Calculated properties

Crystal  Symmetry  Functional  Result
Zn2Au8Pt  C2/m, no. 12  r²SCAN  energy above the convex hull 80 meV per atom; cohesive energy of the solid 3.36 eV/atom; Fermi-level density of states 0.30 per eV per atom; γ_band 7.8 mJ/(mol K²); theoretical density 17.25 g/cc; ΔHf (incl. SOC) -0.091 eV/atom
In3PdSr4  Pmm2, no. 25  r²SCAN  energy above the convex hull 35 meV per atom; cohesive energy of the solid 2.86 eV/atom; Fermi-level density of states 0.54 per eV per atom; γ_band 10.24 mJ/(mol K²); theoretical density 4.89 g/cc
RhCa2O4  Pbam, no. 55  r²SCAN  energy above the convex hull 16 meV per atom; cohesive energy of the solid 5.27 eV/atom; Fermi-level density of states 0.20 per eV per atom; γ_band 3.29 mJ/(mol K²); theoretical density 4.78 g/cc
BaY2Ni4Ga2  C2/m  r²SCAN  energy above the convex hull 83 meV per atom; cohesive energy of the solid 4.26 eV/atom; Fermi-level density of states 0.68 per eV per atom; γ_band 14.40 mJ/(mol K²); theoretical density 6.65 g/cc